We ran r2SCAN meta-GGA on MgIr2Ge (P4/mmm) and found that its density of states at the Fermi energy including spin-orbit interaction is 0.31 per eV per atom. We ran r2SCAN meta-GGA on BaAu6Ge4 (P1) and found that its density of states at the Fermi energy including spin-orbit interaction is 0.30 per eV per atom. When Zr2VIr3 (P63/mmc) is calculated with r2SCAN meta-GGA, the density of states at the Fermi energy including spin-orbit interaction is 0.93 per eV per atom and the spin-orbit-corrected cohesive energy E_coh is 6.70 eV/atom. We ran r2SCAN meta-GGA on Ca2Rh3PtGe4 (P-4m2) and found that its density of states at the Fermi energy including spin-orbit interaction is 0.57 per eV per atom. When CaCoIrP2 (I-4m2) is calculated with r2SCAN meta-GGA, the density of states at the Fermi energy including spin-orbit interaction is 0.33 per eV per atom and the spin-orbit-corrected cohesive energy E_coh is 4.83 eV/atom. When Hf2Mn5B4 (Fmmm) is calculated with r2SCAN meta-GGA, the density of states at the Fermi energy including spin-orbit interaction is 0.46 per eV per atom and the spin-orbit-corrected cohesive energy E_coh is 5.17 eV/atom. When NiPt3Se8 (R-3m) is calculated with r2SCAN+rVV10, the density of states at the Fermi energy including spin-orbit interaction is 0.17 per eV per atom. When Bi2MnSbO8 (Cmmm) is calculated with r2SCAN+U, the density of states at the Fermi energy including spin-orbit interaction is 0.19 per eV per atom. We ran r2SCAN meta-GGA on SrPd3AgAu (P-6m2) and found that its density of states at the Fermi energy including spin-orbit interaction is 0.39 per eV per atom. When CaIrAlSi2 (I-4m2) is calculated with r2SCAN meta-GGA, the density of states at the Fermi energy including spin-orbit interaction is 0.26 per eV per atom and the spin-orbit-corrected cohesive energy E_coh is 4.96 eV/atom. We ran r2SCAN meta-GGA on TaAu8 (I4/mmm) and found that its density of states at the Fermi energy including spin-orbit interaction is 0.41 per eV per atom. We ran r2SCAN meta-GGA on Sr2RuPt3Ge4 (P-4m2) and found that its density of states at the Fermi energy including spin-orbit interaction is 0.41 per eV per atom. We ran r2SCAN meta-GGA on LaRhPtIn (P-3m1) and found that its density of states at the Fermi energy including spin-orbit interaction is 0.52 per eV per atom. We ran r2SCAN meta-GGA on Hf3Mn8Al (P3m1) and found that its density of states at the Fermi energy including spin-orbit interaction is 0.63 per eV per atom and its spin-orbit-corrected cohesive energy E_coh is 4.13 eV/atom. When LiCeNp2Se4 (P2/m) is calculated with r2SCAN meta-GGA, the density of states at the Fermi energy including spin-orbit interaction is 0.48 per eV per atom. When AcPtGeO6 (P312) is calculated with r2SCAN meta-GGA, the density of states at the Fermi energy including spin-orbit interaction is 0.23 per eV per atom. When Ni3SnSe2S2 (C2) is calculated with r2SCAN meta-GGA, the density of states at the Fermi energy including spin-orbit interaction is 0.35 per eV per atom. We ran r2SCAN meta-GGA on Ru3Sn2S2 (R-3m) and found that its density of states at the Fermi energy including spin-orbit interaction is 0.37 per eV per atom. We ran r2SCAN meta-GGA on CoIr4 (R-3m) and found that its density of states at the Fermi energy including spin-orbit interaction is 0.89 per eV per atom and its spin-orbit-corrected cohesive energy E_coh is 6.02 eV/atom. When BaPdPtGa2 (I-4m2) is calculated with r2SCAN meta-GGA, the density of states at the Fermi energy including spin-orbit interaction is 0.46 per eV per atom. When La3PtGa3 (C2/m) is calculated with r2SCAN meta-GGA, the density of states at the Fermi energy including spin-orbit interaction is 0.72 per eV per atom. We ran r2SCAN meta-GGA on Nb3V2W4 (P-3m1) and found that its density of states at the Fermi energy including spin-orbit interaction is 0.81 per eV per atom and its spin-orbit-corrected cohesive energy E_coh is 6.52 eV/atom. We ran r2SCAN meta-GGA on CoRhPt6 (P4/mmm) and found that its density of states at the Fermi energy including spin-orbit interaction is 1.06 per eV per atom and its spin-orbit-corrected cohesive energy E_coh is 5.16 eV/atom. We ran r2SCAN meta-GGA on Ca3NpPu2N6 (C2/m) and found that its density of states at the Fermi energy including spin-orbit interaction is 0.50 per eV per atom.